Simulation summary

hexagonal CsScTe2 (space group P6_3/mmc) was studied in HSE06 hybrid DFT, where its computed lowest direct bandgap equals 2.19 eV. Within rev-vdW-DF2, a free-standing 2D crystal of orthorhombic boron nitride (BN) (space group Fmm2) (2 monolayers) is found to have an energy of cleavage of 0.36 J m⁻². When FeVO4 (P-1) is measured, the formation enthalpy is -277.72 kcal/mol, or -2.0072 eV/atom (298 K). Within r2SCAN meta-GGA, FeVO4 (space group I41md) is found to have an enthalpy of formation of -2.08 eV per atom. rhombohedral GaAlNAs (space group R3m) was studied in DFT-LDA, where its average volume per atom equals 16.1 A^3/atom. Within PBE, for the best-conducting or the mean polarisation, orthorhombic ThSbTe (space group Immm) (wavelength: 1064, thickness: 10) is found to have a lowest plasmon energy (best-conducting or mean polarization) of 1.48 eV. Within DFT-LDA, the (100) surface of monoclinic InGaO3 (space group C2/m) (12.7 Å film) (remark: doubtful: it includes the strain energy of another functional's geometry) is found to have a surface formation energy of 0.65 J m⁻². Within r²SCAN+rVV10, monoclinic K3TaMn2As4 (space group Cm) is found to have a maximum altermagnetic spin splitting of 1.07 eV, a mean altermagnetic spin-splitting energy ⟨ΔE⟩ of 0.375 eV and an E(lowest non-altermagnetic order) − E(lowest altermagnetic order) of 0.2 meV per magnetic atom. trigonal stannous bromide (SnBr2) (space group P-3m1) was studied in HSE06+D3, where its magnetic moment equals 0.00 μB/atom. MnCl3 (space group Fddd) was studied in r2SCAN meta-GGA, where its average volume per atom equals 24.2 A^3/atom. A neutral native Re interstitial (Re_i) in hexagonal close-packed rhenium (relative to the pure elements, supercell of 36 atoms) was studied in DFT (PBEsol) (remark: doubtful: the cell's symmetry or starting geometry may have kept it from a lower structure), where its E_f equals 9.71 eV. A free-standing 2D crystal of monoclinic Zn2Sn2Se3Te3 (space group Cm) (1-layer) was studied in PBE+D3(BJ), where its energy of cleavage equals 0.35 J m⁻². antiperovskite Na3OCl ((001) in-plane biaxial strain of +0.5%) was studied in r2SCAN meta-GGA, where its computed band gap equals 2.69 eV. KNaLaNbO5 (space group P4/nmm) was studied in r2SCAN meta-GGA, where its magnetic moment equals 0.00 μB/atom. triclinic FeCrO3(PO4) (space group P1) was studied in r²SCAN+U, where its ρ equals 3.33 g/cm3 and its energy above the convex hull of competing phases equals 22 meV/atom. Within r2SCAN meta-GGA, cubic ScRhBi (space group F-43m) is found to have a bulk modulus B of 109 GPa. beta-gallium oxyhydroxide (space group Pmn2_1) was studied in a switching path (energies and Berry phases in r²SCAN+rVV10), where its intrinsic coercive field equals 12.1 MV/cm.